Formula & Space group & Case & Functional & Remark & Result \\
\hline
CuIn₄SbS₈ & R3m & CB electrons & r2SCAN+SOC & The undoped crystal's own electrons and holes change the coefficient by 10 μV/K or more up to 10¹⁹ per cm³ at 300 K, up to 10¹⁹ at 600 K and up to 10²⁰ at 900 K, and the second set's often at heavier doping and lower temperature too. Those values hang on the gap, and on giving electrons and holes the same relaxation time. r2SCAN usually makes a gap too narrow. HSE06 gives these bands a gap of 0.36 eV & S (600 K, doping 1e+18 cm⁻³) -42 μV/K; S (600 K, doping 1e+19 cm⁻³) -54 μV/K; S (600 K, doping 1e+20 cm⁻³) -62 μV/K \\
praseodymium pentaphosphide (PrP₅) & P2₁/m & CB electrons & HSE06 & - & S (600 K, doping 1e+18 cm⁻³) -450 μV/K; S (600 K, doping 1e+19 cm⁻³) -299 μV/K; S (600 K, doping 1e+20 cm⁻³) -126 μV/K \\
Al₂GeTe₄ & I4̄ & positive charge carriers (holes) & r2SCAN+SOC & The undoped crystal's own electrons and holes change the coefficient by 10 μV/K or more up to 10¹⁸ per cm³ at 600 K and up to 10¹⁹ at 900 K, and the second set's often at heavier doping and lower temperature too. Those values hang on the gap, and on giving electrons and holes the same relaxation time. r2SCAN usually makes a gap too narrow. HSE06 gives these bands a gap of 0.88 eV & S (600 K, doping 1e+18 cm⁻³) 554 μV/K; S (600 K, doping 1e+19 cm⁻³) 454 μV/K; S (600 K, doping 1e+20 cm⁻³) 259 μV/K; S (600 K, doping 1e+21 cm⁻³) 77 μV/K \\
AgSnSeF & P4/nmm & CB electrons & HSE06+SOC & - & S (600 K, doping 1e+18 cm⁻³) -676 μV/K; S (600 K, doping 1e+19 cm⁻³) -478 μV/K; S (600 K, doping 1e+20 cm⁻³) -284 μV/K; S (600 K, doping 1e+21 cm⁻³) -111 μV/K \\
PbReO₄Cl & Pmn2₁ & CB electrons & HSE06+SOC & - & S (600 K, doping 1e+18 cm⁻³) -745 μV/K; S (600 K, doping 1e+19 cm⁻³) -546 μV/K; S (600 K, doping 1e+20 cm⁻³) -348 μV/K; S (600 K, doping 1e+21 cm⁻³) -152 μV/K \\
Ca2PO3N & Pnma & holes & HSE06+SOC & - & S (600 K, doping 1e+18 cm⁻³) 669 μV/K; S (600 K, doping 1e+19 cm⁻³) 471 μV/K; S (600 K, doping 1e+20 cm⁻³) 276 μV/K; S (600 K, doping 1e+21 cm⁻³) 108 μV/K \\
inverse perovskite Ba₃SiO & - & positive charge carriers (holes) & r2SCAN+SOC & The undoped crystal's own electrons and holes change the coefficient by 10 μV/K or more up to 10¹⁹ per cm³ at 600 K and up to 10²⁰ at 900 K, and the second set's often at heavier doping and lower temperature too. Those values, of which some even have their sign reversed, hang on the gap, and on giving electrons and holes the same relaxation time. r2SCAN usually makes a gap too narrow. HSE06 gives these bands a gap of 0.60 eV & S (600 K, doping 1e+18 cm⁻³) 140 μV/K; S (600 K, doping 1e+19 cm⁻³) 448 μV/K; S (600 K, doping 1e+20 cm⁻³) 283 μV/K; S (600 K, doping 1e+21 cm⁻³) 111 μV/K \\
lithium hexafluorobismuthate (LiBiF₆) & R3̄ & CB electrons & r2SCAN+SOC & - & S (600 K, doping 1e+18 cm⁻³) -621 μV/K; S (600 K, doping 1e+19 cm⁻³) -423 μV/K; S (600 K, doping 1e+20 cm⁻³) -232 μV/K; S (600 K, doping 1e+21 cm⁻³) -82 μV/K \\
AgInTeS₄ & Imma & CB electrons & HSE06+SOC & - & S (600 K, doping 1e+18 cm⁻³) -503 μV/K; S (600 K, doping 1e+19 cm⁻³) -308 μV/K; S (600 K, doping 1e+20 cm⁻³) -137 μV/K; S (600 K, doping 1e+21 cm⁻³) -37 μV/K \\
Ge₂SiS₆ & Ibam & positive charge carriers (holes) & HSE06+SOC & - & S (600 K, doping 1e+18 cm⁻³) 667 μV/K; S (600 K, doping 1e+19 cm⁻³) 469 μV/K; S (600 K, doping 1e+20 cm⁻³) 275 μV/K; S (600 K, doping 1e+21 cm⁻³) 102 μV/K \\
KLi₆BiO₆ & R3̄m & CB electrons & HSE06+SOC & - & S (600 K, doping 1e+18 cm⁻³) -502 μV/K; S (600 K, doping 1e+19 cm⁻³) -306 μV/K; S (600 K, doping 1e+20 cm⁻³) -131 μV/K \\
Ga₄GeSb₂Te & I4̄2m & positive charge carriers (holes) & HSE06+SOC & - & S (600 K, doping 1e+18 cm⁻³) 495 μV/K; S (600 K, doping 1e+19 cm⁻³) 304 μV/K; S (600 K, doping 1e+20 cm⁻³) 140 μV/K \\
Bi₄As₂S₃ & P3̄m1 & CB electrons & r2SCAN+SOC & The undoped crystal's own electrons and holes change the coefficient by 10 μV/K or more up to 10¹⁹ per cm³ at 300 K, up to 10²⁰ at 600 K and up to 10²⁰ at 900 K, and the second set's often at heavier doping and lower temperature too. Those values, of which some even have their sign reversed, hang on the gap, and on giving electrons and holes the same relaxation time. r2SCAN usually makes a gap too narrow. HSE06 gives these bands a gap of 0.10 eV & S (600 K, doping 1e+20 cm⁻³) -74 μV/K \\
åkermanite (dicalcium magnesium disilicate) & - & CB electrons & HSE06+SOC & - & S (600 K, doping 1e+18 cm⁻³) -490 μV/K; S (600 K, doping 1e+19 cm⁻³) -294 μV/K; S (600 K, doping 1e+20 cm⁻³) -121 μV/K \\
Ca₃In₂P₄ & Pnnm & CB electrons & r2SCAN+SOC & - & S (600 K, doping 1e+18 cm⁻³) -567 μV/K; S (600 K, doping 1e+19 cm⁻³) -370 μV/K; S (600 K, doping 1e+20 cm⁻³) -184 μV/K; S (600 K, doping 1e+21 cm⁻³) -44 μV/K \\
MoN2 & P63/mmc & holes & HSE06+SOC & - & S (600 K, doping 1e+18 cm⁻³) 559 μV/K; S (600 K, doping 1e+19 cm⁻³) 363 μV/K; S (600 K, doping 1e+20 cm⁻³) 188 μV/K; S (600 K, doping 1e+21 cm⁻³) 71 μV/K \\
arsenic pentasulfide (As₂S₅) & C2/c & CB electrons & HSE06+SOC & - & S (600 K, doping 1e+18 cm⁻³) -683 μV/K; S (600 K, doping 1e+19 cm⁻³) -486 μV/K; S (600 K, doping 1e+20 cm⁻³) -294 μV/K; S (600 K, doping 1e+21 cm⁻³) -118 μV/K \\
Cd₂Ge₂As₃P & C2 & positive charge carriers (holes) & r2SCAN+SOC & The undoped crystal's own electrons and holes change the coefficient by 10 μV/K or more up to 10¹⁸ per cm³ at 600 K and up to 10¹⁹ at 900 K, and the second set's often at heavier doping and lower temperature too. Those values hang on the gap, and on giving electrons and holes the same relaxation time. r2SCAN usually makes a gap too narrow. HSE06 gives these bands a gap of 0.83 eV & S (600 K, doping 1e+18 cm⁻³) 475 μV/K; S (600 K, doping 1e+19 cm⁻³) 318 μV/K; S (600 K, doping 1e+20 cm⁻³) 175 μV/K; S (600 K, doping 1e+21 cm⁻³) 80 μV/K \\
Ag₂MgSiTe₄ & I4̄2m & positive charge carriers (holes) & r2SCAN+SOC & The undoped crystal's own electrons and holes change the coefficient by 10 μV/K or more up to 10¹⁸ per cm³ at 900 K, and the second set's often at heavier doping and lower temperature too. Those values hang on the gap, and on giving electrons and holes the same relaxation time. r2SCAN usually makes a gap too narrow. HSE06 gives these bands a gap of 1.22 eV & S (600 K, doping 1e+18 cm⁻³) 563 μV/K; S (600 K, doping 1e+19 cm⁻³) 371 μV/K; S (600 K, doping 1e+20 cm⁻³) 207 μV/K; S (600 K, doping 1e+21 cm⁻³) 99 μV/K \\
LaOSe & Cmce & electrons & HSE06+SOC & - & S (600 K, doping 1e+18 cm⁻³) -756 μV/K; S (600 K, doping 1e+19 cm⁻³) -558 μV/K; S (600 K, doping 1e+20 cm⁻³) -359 μV/K; S (600 K, doping 1e+21 cm⁻³) -158 μV/K \\
rock-salt lanthanum arsenide & Fm3̄m & CB electrons & r2SCAN+SOC & The undoped crystal's own electrons and holes change the coefficient by 10 μV/K or more up to 10¹⁹ per cm³ at 300 K, up to 10²⁰ at 600 K and up to 10²⁰ at 900 K, and the second set's often at heavier doping and lower temperature too. Those values hang on the overlap, and on giving electrons and holes the same relaxation time. r2SCAN can close a real gap. HSE06 gives these bands no gap & S (600 K, doping 1e+18 cm⁻³) -60 μV/K; S (600 K, doping 1e+19 cm⁻³) -73 μV/K; S (600 K, doping 1e+20 cm⁻³) -110 μV/K; S (600 K, doping 1e+21 cm⁻³) -44 μV/K \\
BaNbVO6 & P3 & holes & HSE06+SOC & - & S (600 K, doping 1e+18 cm⁻³) 769 μV/K; S (600 K, doping 1e+19 cm⁻³) 571 μV/K; S (600 K, doping 1e+20 cm⁻³) 377 μV/K; S (600 K, doping 1e+21 cm⁻³) 205 μV/K \\
CdC2O2N2H6I2 & P-1 & electrons & r2SCAN+SOC & - & S (600 K, doping 1e+18 cm⁻³) -680 μV/K; S (600 K, doping 1e+19 cm⁻³) -481 μV/K; S (600 K, doping 1e+20 cm⁻³) -284 μV/K; S (600 K, doping 1e+21 cm⁻³) -102 μV/K \\
InGaS2 & I4/mcm & electrons & r2SCAN+SOC & The undoped crystal's own electrons and holes change the coefficient by 10 μV/K or more up to 10¹⁹ per cm³ at 300 K, up to 10²⁰ at 600 K and up to 10²⁰ at 900 K, and the second set's often at heavier doping and lower temperature too. Those values hang on the overlap, and on giving electrons and holes the same relaxation time. r2SCAN can close a real gap. HSE06 gives these bands no gap & S (600 K, doping 1e+18 cm⁻³) 0 μV/K; S (600 K, doping 1e+19 cm⁻³) -8 μV/K; S (600 K, doping 1e+20 cm⁻³) -52 μV/K \\